PET-OMAD-S (machine-learned potential) gives PbGeO₄ (I4₁md) (remark: doubtful: the cell is unstable against strain in DFT) a bulk modulus of 151 GPa.

PET-OMAD-S+D3(BJ) (machine-learned potential) gives ordered Sc₀.₂₅Al₀.₅Ga₀.₂₅N (R-3m) a lowest optical phonon at the zone centre (negative if imaginary) of 136.1 cm⁻¹.

PBE predicts that AlTi₃C (Pm-3m) has a volume of 14.6 Å³/atom.

r²SCAN gives VTiB₄ (P6/mmm) a resistivity at 300 K of a square wire 8 nm wide in r2SCAN of 17.8 μΩ cm.

LDA gives HfNiGe (F-43m) an elastic constant C44 of 97.59 GPa, a Poisson's ratio (Hill average) of 0.265, a longitudinal speed of sound in a polycrystal of 5.230 km/s, a transverse speed of sound in a polycrystal of 2.959 km/s and an elastic Debye temperature of 391.0 K.

VASP (HSE06 on PBE+U geometries) predicts that a layer of Al₂Ga₁₇In₁₇N₃₆ 8 nm thick containing calcium impurities has a level above the valence edge of 0.5499 eV, a barrier to electron capture of 0.310 eV, a log10 of the SRH lifetime of -5.80 s and a log10 of the internal quantum efficiency at 10 A/cm² of 1.89 %.

PBEsol predicts that WTaCSi (P3m1) (on the lattice of WMoCSi) (remark: doubtful) has a resistivity from phonons at 300 K (in the basal plane) of 82.50 μΩ cm, a resistivity from phonons at 300 K (along c) of 72.72 μΩ cm, an electron-phonon coupling constant λ of 0.988 and an electrons' mean free path at 300 K of 1.755 nm.

PBE predicts that HgAu₂Pd₅ (I4/mmm) has a density of 14.02 g/cm³, an energy above competing phases of 28 meV/atom, a cohesive energy of 3.18 eV/atom and a states at Fermi level of 0.65 per eV per atom.